First-principles data

crystal; space group; method; result
Ta6NbAl; Pmn21; r2SCAN; "density 13.99 g/cm³; energy above competing phases 1 meV/atom; cohesive energy 7.35 eV/atom; states at Fermi level 0.96 per eV per atom"
As1 Na1 Sr1; #189; r2SCAN; "density 3.80 g/cm³; energy above competing phases -74 meV/atom; cohesive energy 2.98 eV/atom"
As4 Au1 Rb1 Si4; #10; r2SCAN+rVV10; "density 4.66 g/cm³; cohesive energy 3.82 eV/atom"
La4 Th1; #166; r2SCAN+rVV10; "density 7.48 g/cm³; energy above competing phases 10 meV/atom; cohesive energy 4.64 eV/atom; states at Fermi level 1.26 per eV per atom"
As1 Li1 Rh2; #225; r2SCAN; "density 9.41 g/cm³; energy above competing phases -36 meV/atom; cohesive energy 4.40 eV/atom; states at Fermi level 0.35 per eV per atom"
KCuH3; Pm-3m; r2SCAN; "density 3.50 g/cm³; cohesive energy 2.36 eV/atom; states at Fermi level 0.138 per eV per atom"
B2 Cr1 Mn1 O6; #2; PBE; "density 4.12 g/cm³; cohesive energy 5.99 eV/atom"
Li3CuF6; R-3; r2SCAN; "density 3.30 g/cm³; cohesive energy 3.98 eV/atom"